Within r²SCAN, rhombohedral BaSrSe2O6 [R-3, #148] (remark: without LO-TO splitting) is found to have a highest Γ-point phonon frequency of 794 cm⁻¹.